Simulation summary

Ta2As [Pnnm] | r2SCAN+rVV10 | total spin moment per formula unit: 0.00 μB
cubic Hf₂Sc₆C₇ [Fm3̄m] | r2SCAN meta-GGA | total moment μ_tot: 0.00 μB per formula unit
Ta3Mn3Al2 [R3m] | DFT (PBEsol) (remark: doubtful; another spin order may be lower) | total spin moment: 1.00 μB per formula unit
tetragonal Ru₂Sr₃O₇ | r2SCAN meta-GGA | total spin moment: 4.10 μB/formula unit
tetragonal VK₂Br₄F₂ [I4/mmm] | r2SCAN+U+rVV10 | total spin moment: 0.00 μB/formula unit
monoclinic MoCrLiCl₇ [P2/c] | r2SCAN meta-GGA | magnetic moment per formula unit: 3.0 μB
monoclinic SnHgCu₂Se₂S₂ [C2] | HSE06 hybrid DFT | net magnetic moment: 0.00 μB per formula unit
tetragonal BeF₂ [P4₂/mmc] | DFT (PBE) | total magnetic moment: 0.00 μB/formula unit
Y3InO [Pm-3m] | r2SCAN meta-GGA | magnetic moment: 0.00 μB/formula unit
tetragonal CeAsTe [I4/mmm] | r2SCAN+rVV10 | net magnetic moment: 0.00 μB/formula unit
cubic perovskite CoSrO₃ [Pm3̄m] | rSCAN | M_tot per f.u.: 2.67 μ_B
triclinic VPbF₆ [P1̄] | r2SCAN meta-GGA (remark: the magnetic order is undecided) | total spin moment: 1.00 μB/formula unit